First-principles data

With r²SCAN, we obtain for rhombohedral U2Ru3Be (space group R-3m) a N(E_F) of 0.99 per eV per atom. Calculations on CaRuRhC2 (space group I-4m2) with SOGGA yield a calculated energy band gap of 0.00 eV. With r²SCAN, we obtain for TaNbPd2B2 (space group Amm2) an ε_2^inter(0.5 eV) of 37, an ε_2^inter(0.75 eV) of 31, an ε_2^inter(1 eV) of 29, an ε_2^inter(1.25 eV) of 26, an ε_2^inter(1.5 eV) of 25 and an ε_2^inter(2 eV) of 24. With r²SCAN, we obtain for W4B (space group Imm2) a density ρ of 17.89 g/cc, an energy above the lowest-energy combination of other phases of 39 meV/atom, a cohesive energy per atom of 7.73 eV per atom and a DOS(E_F) of 0.37 per eV per atom. Calculations on orthorhombic U5O12Cl (space group Pmma) with r2SCAN+U yield a calculated energy band gap of 1.72 eV. Calculations on pyrochlore Yb2Ti2O7 with r²SCAN yield an O 2p orbital occupancy per atom of 4.9 and an O 2p-band center vs. VBM (occupied states) of -2.62 eV. Calculations on chalcopyrite ZnSnAs2 with PBE+D3 yield an a-axis length of 5.857 angstrom and a cell length c of 11.766 angstrom. When ZnSnAs2 (I-42d) is measured, a = 5.851, c = 11.704 Å (chalcopyrite, 298 K). With r2SCAN+rVV10, we obtain for orthorhombic TlAgCu2Br4 (space group I222) a cell volume per atom of 27.3 A^3/atom. Calculations on monoclinic BaSnCuSe3 (space group P2_1/m) with r²SCAN yield a shortest Se–neighbor distance in the first coordination shell of 2.424 angstrom and a maximum first-shell bond length around selenium of 2.900 angstrom. Calculations on RbZn2(HPO4)(PO4) (space group P-1) with r²SCAN yield an energy above the convex hull of 0.0 meV/atom, a cohesive energy per atom of 4.68 eV per atom and a density ρ of 3.25 g/cc. In the lab, it shows a density of 3.253 g/cm³ (single crystal, 293 K, X-ray density, single-crystal X-ray diffraction). Calculations on elpasolite Cs2NaInF6 with GGA-PBEsol yield a min. optical phonon freq. at Γ (imag. as negative) of 69.70 cm-1. With WC, we obtain for tetragonal CrAu3 (space group I4/mmm) a density of states within about 0.4 eV of the Fermi energy of 0.330 states/eV per atom and a largest atomic spin magnetic moment of 3.549 μB. With r²SCAN, we obtain for tetragonal MgGa2O4 (space group P4_122) an in-plane (ab) hole effective mass of 1.6 m_0 and a c-axis hole effective mass of 3.9 m_0. Calculations on trigonal GeZr2C3 (space group P3m1) with MACE-MPA-0 (machine-learned potential) yield an elastic stiffness constant C11 of 197.7 GPa, an elastic stiffness constant C12 of 107.2 GPa, an elastic stiffness constant C13 of 112.8 GPa, an elastic stiffness constant C33 of 265.3 GPa and an elastic stiffness constant C44 of -58.78 GPa. With r2SCAN+rVV10, we obtain for orthorhombic Cu3Ge (001) covered by bcc Ta (100) an interfacial work of separation of 3.73 J/m2, a minimum distance across the interface d_min of 2.54 angstrom and a work function difference (Ta minus Cu3Ge) of -0.748 eV. With r2SCAN shifted to the HSE06 gap, we obtain for orthorhombic KLiO (space group Pnma) a direct absorption edge (α = 1 μm⁻¹) of 4.24 eV, a calculated absorption edge offset above E_g of 0.05 eV, a direct absorption edge (α = 10 μm⁻¹) of 5.29 eV, a direct-transition absorption coefficient α(589 nm) of 0.00 per μm and a maximum theoretical PV efficiency for a 0.5-micrometer-thick absorber (direct absorption only) of 0.0 %.